Within LDA, the (110) surface of Pt4Pd4Zn (I4/mmm) (17.4 Å film) (remark: doubtful: it includes the strain energy of another functional's geometry) is found to have an E_surf of 2.30 J/m2. The N-S pair (N_C–S_C) in cubic diamond (C) was studied in HSE06, where its binding energy for Fermi energy at the valence band edge (positive if bound) equals -2.14 eV, its binding energy for Fermi energy at mid-gap (positive if bound) equals 2.39 eV and its binding energy for neutral pair from neutral constituents (positive if bound) equals 2.60 eV. Within PET-OMAD-S (machine-learned potential), In₂Ga₂NP₂As (Pmm2, no. 25) is found to have a cell volume per atom of 20.5 Å^3/atom. HfZrCSb (P3̄m1, no. 164) was studied in r²SCAN, where its size of the Zr NMR quadrupolar coupling C_Q equals 12.1 MHz, its frequency of the uppermost Zr NQR line equals 3.64 MHz, its V_zz(Sb) equals -18.6 ×10²¹ V/m², its electric field gradient asymmetry η at the antimony nucleus equals 0.00, its size of the Sb NMR quadrupolar coupling C_Q equals 244 MHz and its frequency of the uppermost Sb NQR line equals 73.3 MHz. Within r²SCAN, the (0001) facet of hexagonal close-packed Tl (outermost layer Tl, subsurface Tl) is found to have an E_surf of 0.36 J/m2. When Tl (phase not stated) is measured, the mean surface energy is 0.562 J/m² (545 K, in vacuum or argon). Within HSE06, MgLi2SnSe3Te (Cm) is found to have a theoretical minimum direct band gap of 2.097 eV. VCrIrSi (F4̄3m, no. 216) was studied in r²SCAN, where its wavelength of the dip in R(λ) equals 400 nm and its minimum reflectance of the dip equals 51 %. LiNbO3-type ZnTiO₃ (R3c, no. 161) was studied in r²SCAN, where its vibrational Helmholtz energy A_vib at 50 K equals 66 meV atom⁻¹, its vibrational Helmholtz energy A_vib at 100 K equals 65 meV atom⁻¹, its vibrational Helmholtz energy A_vib at 200 K equals 56 meV atom⁻¹, its vibrational Helmholtz energy A_vib at 298 K equals 41 meV atom⁻¹, its vibrational Helmholtz energy A_vib at 600 K equals -44 meV atom⁻¹ and its vibrational Helmholtz energy A_vib at 1000 K equals -211 meV atom⁻¹. Within r2SCAN+rVV10, MgTlP (R3̄m, no. 166) is found to have an ε_2 at 3 eV excluding the intraband (Drude) term of 33 and an ε_2 at 5 eV excluding the intraband (Drude) term of 8.7. Within r²SCAN, ZrTiFe₂ (Fm3̄m, no. 225) is found to have a reflectance at 450 nm of 51 %, a reflectance at 550 nm of 52 %, a reflectance at 633 nm of 50 % and a reflectance at 650 nm of 50 %. Within r²SCAN, AgPH₂Se₄ (P1, no. 1) is found to have an electron effective mass in a direction tilted 20 degrees from the c axis of 0.90 m_0, a m_e* (12° from [11̄0]) of 1.1 m_0 and a m_e* (22° from [110]) of 3.2 m_0. Within r²SCAN, Ce₅GeSb₃ (P6₃/mcm, no. 193) is found to have a theoretical density of 7.12 g/cm³, an energy above the convex hull of competing phases of 33 meV atom⁻¹ and a cohesive energy (E_coh) of 4.65 eV per atom. Within r2SCAN+rVV10 with HSE06 band edges, Sc substituting for Mg (Sc_Mg) in MgAl₂Se₄ (R3̄m, no. 166) (in the growth limit that most favours this defect) (remark: further charges may be stable) is found to have a charge-state +1 formation energy (E_F at the VB maximum) of -1.43 eV. Within r2SCAN+rVV10, MnSn₂Te₃ (Pnma, no. 62) is found to have a net magnetic moment μ of 0.00 μ_B/atom. YGaCu₂Te₄ (P2/m, no. 10) was studied in PET-OMat-S (machine-learned potential), where its softest optical mode frequency at q = 0 (negative if unstable) equals -59.23 cm^-1. Holes in Lu₂TiO₅ (C2/c, no. 15) was studied in r2SCAN + SOC, where its thermopower at 900 K for a doping level of 1e+18 cm⁻³ equals 855 uV/K, its thermopower at 900 K for a doping level of 1e+19 cm⁻³ equals 657 uV/K, its thermopower at 900 K for a doping level of 1e+20 cm⁻³ equals 459 uV/K and its thermopower at 900 K for a doping level of 1e+21 cm⁻³ equals 262 uV/K. La₂Ir₄AlGe₃ (P4̄m2, no. 115) was studied in r²SCAN, where its mean Bader basin volume V_Bader of La equals 20.1 Å3, its mean Bader basin volume V_Bader of Ir equals 23.8 Å3, its mean Bader basin volume V_Bader of Al equals 6.8 Å3 and its mean Bader basin volume V_Bader of Ge equals 14.8 Å3. amorphous As43Ge27Te30 was studied in r2SCAN+rVV10 (remark: a learned potential made the glass; this method failed its lab check; its conductivities tend to be low), where its k_AF (T = 300 K) equals 0.157 W/(m K) and its thermal diffusivity a (T = 300 K) equals 0.114 mm²/s. a film of tetragonal CdZnTe₂(100) [zincblende (110)] on orthorhombic NdRhO₃(100) was studied in r2SCAN+rVV10 with HSE06 band edges (remark: 4f levels left out), where its VBM of CdZnTe₂ relative to NdRhO₃ equals 0.430 eV and its CBM of CdZnTe₂ relative to NdRhO₃ equals -0.303 eV. C28H18Br4CuF2N2O2 (C2) was studied in r2SCAN+rVV10, where its electron DOS effective mass equals 15 m_0, its conduction band effective density of states N_c at 300 K equals 1.5e+21 per cm³, its energy difference from the first conduction band to the next with the same spin equals 0.93 eV, its energy distance to the bottom of the conduction band of opposite spin equals 0.90 eV, its hole mass equals 34 m_0 and its hole DOS effective mass equals 10 m_0. Within r2SCAN+U, Ti2NbO5 (C2/m) is found to have a ΔE_f of -3.00 eV per atom. Sr₂Pd₆P₃ (P6̄2m, no. 189) was studied in r²SCAN, where its plasma energy ħω_p equals 2.75 eV, its root-mean-square Fermi velocity equals 4.81 ×10⁵ m/s, its interconnect figure of merit ρλ equals 32.2 ×10⁻¹⁶ Ω m², its lowest Drude plasma frequency equals 2.50 eV, its plasma frequency along the direction where it is highest equals 3.20 eV and its ρλ along the most favorable axis equals 22.3 ×10⁻¹⁶ Ω m². TiVMoO₆ (P4₂nm, no. 102) was studied in r2SCAN+U shifted to the HSE06 gap, where its theoretical onset–gap separation (E_onset − E_gap) equals 0.05 eV, its direct absorption edge (α = 10 μm⁻¹) equals 1.81 eV, its optical absorption coefficient for vertical transitions at a wavelength of 589 nm equals 6.4 per μm and its ideal solar conversion efficiency of a 0.5 micron thick PV cell without phonon-assisted absorption equals 27.5 %. BaMg₃Sn₂ (C2/m, no. 12) was studied in r²SCAN, where its ε_2 at 0.5 eV excluding the intraband (Drude) term equals 21, its ε_2 at 0.75 eV excluding the intraband (Drude) term equals 19, its ε_2 at 1 eV excluding the intraband (Drude) term equals 18, its ε_2 at 1.25 eV excluding the intraband (Drude) term equals 17, its ε_2 at 1.5 eV excluding the intraband (Drude) term equals 21 and its ε_2 at 2 eV excluding the intraband (Drude) term equals 26. AgMgCo₂F₈ (Amm2, no. 38) was studied in r2SCAN+U shifted to the HSE06 gap, where its refractive index n (λ → ∞) equals 2.28, its ε_∞ equals 5.18, its real refractive index (589 nm) equals 1.29, its optical birefringence (λ → ∞) equals 1.281, its birefringence value (Δn) at λ = 589 nm equals 0.577 and its direct absorption edge (α = 1 μm⁻¹) equals 0.88 eV. La₃GeS₆ (Cmc2₁, no. 36) was studied in r2SCAN+rVV10, where its convex hull distance ΔE_hull equals 98 meV atom⁻¹, its cohesive energy (E_coh) equals 5.45 eV per atom and its theoretical density equals 4.29 g/cm³. Cu₇Ag₂ (I4/mmm, no. 139) was studied in r²SCAN, where its mean Bader basin volume V_Bader of Cu equals 11.7 Å3 and its mean Bader basin volume V_Bader of Ag equals 16.4 Å3. Within r²SCAN, NbPt12Sn3 (P4/mmm) is found to have a cell volume per atom of 16.2 Å^3/atom. Ba₂Nb₂O₇ (C2/m, no. 12) was studied in r²SCAN, where its V_zz(Ba) equals 8.91 ×10²¹ V/m², its electric field gradient asymmetry η at the barium nucleus equals 0.69, its size of the Ba NMR quadrupolar coupling C_Q equals 50.8 MHz, its frequency of the uppermost Ba NQR line equals 27.3 MHz, its V_zz(Nb) equals 4.92 ×10²¹ V/m² and its electric field gradient asymmetry η at the niobium nucleus equals 0.23. I41/amd ZrSiO4(100) on Pnma SrIn2O4(100) was studied in r2SCAN+rVV10 with HSE06 band edges, where its VBM of ZrSiO₄ relative to SrIn₂O₄ equals -0.63 eV and its CBM of ZrSiO₄ relative to SrIn₂O₄ equals 2.38 eV. The (110) surface of MnGa12 (Im-3m) (ending in half a plane of Ga over 4 Ga) was studied in r²SCAN, where its tensile surface stress τ averaged over in-plane directions equals 0.2 N/m. SrAg₉Zn₂ (I4₁/amd, no. 141) was studied in r²SCAN, where its shortest Ag–Zn distance equals 2.71 Å and its shortest Sr–Ag distance equals 3.48 Å.